When BaHfO2S (space group P4/mmm) is calculated with PBEsol, the cell volume V (5 atoms) is 89.33 Å³.
When La3GaO6 (space group Cmc2_1) is calculated with r2SCAN, the cell volume V (Z = 4) is 631.6 Å³.